Computed values

When tetragonal Pt2YB2C(001) (I4/mmm, No. 139) (terminated by half a layer of Pt over B) is calculated with r2SCAN, the vertical relaxation of surface platinum (negative towards the centre of the slab) is -0.24 Å.

When monoclinic BaP2(10-1) (P21/c, No. 14) (terminated by half a layer of Ba over Ba and P) is calculated with r2SCAN+rVV10, the vertical relaxation of surface barium (negative towards the centre of the slab) is -0.24 Å.

When tetragonal Sn4IrLi(101) (I4/mcm, No. 140) (terminated by half a layer of Li over Sn) is calculated with r2SCAN, the vertical relaxation of surface lithium (negative towards the centre of the slab) is 0.08 Å.

We ran r2SCAN+rVV10 on monoclinic TiGeTe6(100) (C2/m, No. 12) (terminated by 2 Te over 2 Te and Te) and found that its vertical relaxation of surface tellurium (negative towards the centre of the slab) is 0.02 Å.

When the (111) surface of Sr3Tl5 (Cmcm) (ending in Sr over Sr and 2 Tl) is calculated with r2SCAN, the vertical relaxation of surface strontium (negative towards the centre of the slab) is 0.05 Å.

We ran r2SCAN+rVV10 on rhombohedral Sn4As3(10-11) (R-3m, No. 166) (terminated by As over Sn, Sn, As and Sn) and found that its vertical relaxation of surface arsenic (negative towards the centre of the slab) is -0.05 Å.

When the (100) surface of C15 TaCo2 (Fd-3m) (ending in half a plane of Ta over 2 Co) is calculated with r2SCAN, the vertical relaxation of surface tantalum (negative towards the centre of the slab) is -0.44 Å.

When monoclinic Cu4Bi5S10(010) (C2/m, No. 12) (terminated by Cu4Bi5S10 over Cu4Bi5S10) is calculated with r2SCAN, the vertical relaxation of surface copper (negative towards the centre of the slab) is -0.59 Å.